crystal & space group & method & result \\
\hline
YRhPtSi₂ & I-4m2, tetragonal & r2SCAN & yttrium 4d occupation number per atom 2.1; Y 4d-band center vs. E_F (occupied states) -3.05 eV; rhodium 4d occupation number per atom 8.4; Rh 4d-band center vs. E_F (occupied states) -3.39 eV; platinum 5d occupation number per atom 8.9; Pt 5d-band center vs. E_F (occupied states) -4.78 eV \\
Eu₃B₂S₆ & C2/c, monoclinic & r2SCAN & europium 5d occupation number per atom 1.3; europium 4f occupation number per atom 6.9; europium 4f band centre (filled states only, valence band top at zero) -0.16 eV; boron 2p occupation number per atom 2.2; sulfur 3p occupation number per atom 4.5; sulfur 3p band centre (filled states only, valence band top at zero) -4.32 eV \\
Li2VTeO6 & Pnn2 & r2SCAN & vanadium 3d occupation number per atom 2.9; vanadium 3d band centre (filled states only, valence band top at zero) -3.61 eV; tellurium 5s occupation number per atom 0.7; tellurium 5s band centre (filled states only, valence band top at zero) -10.80 eV; tellurium 5p occupation number per atom 1.2; tellurium 5p band centre (filled states only, valence band top at zero) -6.93 eV \\
Ba2ZnHfTe5 & Cmc21 & r²SCAN+rVV10 & barium 5p occupation number per atom 6.0; barium 5p band centre (filled states only, valence band top at zero) -13.15 eV; zinc 3d occupation number per atom 10; zinc 3d band centre (filled states only, valence band top at zero) -6.86 eV; hafnium 5d occupation number per atom 2.7; tellurium 5s occupation number per atom 1.8 \\
KLiRuBr6 & P312 & r²SCAN+rVV10 & potassium 3p occupation number per atom 6.0; potassium 3p band centre (filled states only, valence band top at zero) -12.81 eV; ruthenium 4d occupation number per atom 6.5; ruthenium 4d band centre (filled states only, valence band top at zero) -3.19 eV; bromine 4p occupation number per atom 5.4; bromine 4p band centre (filled states only, valence band top at zero) -2.27 eV \\
Sc₃MgGa₁₂ & P4/mmm, tetragonal & r2SCAN & scandium 3d occupation number per atom 2.1; Sc 3d-band center vs. E_F (occupied states) -2.32 eV; gallium 4s occupation number per atom 1.1; Ga 4s-band center vs. E_F (occupied states) -6.28 eV; gallium 4p occupation number per atom 2.1; Ga 4p-band center vs. E_F (occupied states) -3.93 eV \\
AcZr2F11 & Ibam & r2SCAN & actinium 6d occupation number per atom 0.8; actinium 6d band centre (filled states only, valence band top at zero) -2.09 eV; actinium 5f occupation number per atom 0.4; actinium 5f band centre (filled states only, valence band top at zero) -1.46 eV; zirconium 4d occupation number per atom 1.4; zirconium 4d band centre (filled states only, valence band top at zero) -2.75 eV \\
Mn₂SnS₄ & Cmmm, orthorhombic & r2SCAN & manganese 3d occupation number per atom 5.3; manganese 3d band centre (filled states only, valence band top at zero) -2.69 eV; tin 5s occupation number per atom 1.2; tin 5s band centre (filled states only, valence band top at zero) -8.49 eV; tin 5p occupation number per atom 2.0; sulfur 3p occupation number per atom 4.9 \\
Ir2InB & Imm2 & r2SCAN & iridium 5d occupation number per atom 7.9; Ir 5d-band center vs. E_F (occupied states) -3.33 eV; indium 5s occupation number per atom 1.0; In 5s-band center vs. E_F (occupied states) -6.82 eV; indium 5p occupation number per atom 2.1; In 5p-band center vs. E_F (occupied states) -4.33 eV \\
NiIrSbO₆ & P4₂nm, tetragonal & r²SCAN+U & antimony 5p occupation number per atom 1.0; antimony 5p band centre (filled states only, valence band top at zero) -5.75 eV; oxygen 2p occupation number per atom 5.0; oxygen 2p band centre (filled states only, valence band top at zero) -3.76 eV \\
Ba2AgO2Cl & R-3m & r²SCAN+rVV10 & silver 4d occupation number per atom 9.6; silver 4d band centre (filled states only, valence band top at zero) -2.77 eV; barium 5p occupation number per atom 5.9; barium 5p band centre (filled states only, valence band top at zero) -11.01 eV; oxygen 2p occupation number per atom 5.3; oxygen 2p band centre (filled states only, valence band top at zero) -1.47 eV \\
Sc₂GaB₂ & Cmmm, orthorhombic & r2SCAN & scandium 3d occupation number per atom 1.9; Sc 3d-band center vs. E_F (occupied states) -2.22 eV; gallium 4s occupation number per atom 1.1; Ga 4s-band center vs. E_F (occupied states) -6.79 eV; gallium 4p occupation number per atom 2.3; Ga 4p-band center vs. E_F (occupied states) -2.65 eV \\
Pd₅SnSb & P4/mmm, tetragonal & r2SCAN & palladium 4d occupation number per atom 9.4; Pd 4d-band center vs. E_F (occupied states) -3.34 eV; tin 5s occupation number per atom 1.4; Sn 5s-band center vs. E_F (occupied states) -8.17 eV; tin 5p occupation number per atom 2.5; Sn 5p-band center vs. E_F (occupied states) -4.35 eV \\
CuAu12Al6 & R-3 & r2SCAN & copper 3d occupation number per atom 9.8; Cu 3d-band center vs. E_F (occupied states) -2.43 eV; gold 5d occupation number per atom 9.7; Au 5d-band center vs. E_F (occupied states) -5.17 eV; aluminum 3p occupation number per atom 2.3; Al 3p-band center vs. E_F (occupied states) -4.62 eV \\
IST (In₃SbTe₂) & I4/mmm, tetragonal & r²SCAN+rVV10 & indium 5s occupation number per atom 1.4; In 5s-band center vs. E_F (occupied states) -5.02 eV; indium 5p occupation number per atom 1.6; antimony 5s occupation number per atom 1.6; Sb 5s-band center vs. E_F (occupied states) -9.16 eV; antimony 5p occupation number per atom 3.4 \\
HfCo₂RuB & P4/mmm, tetragonal & r2SCAN & hafnium 5d occupation number per atom 2.8; Hf 5d-band center vs. E_F (occupied states) -3.15 eV; cobalt 3d occupation number per atom 7.9; Co 3d-band center vs. E_F (occupied states) -2.33 eV; ruthenium 4d occupation number per atom 7.4; Ru 4d-band center vs. E_F (occupied states) -3.29 eV \\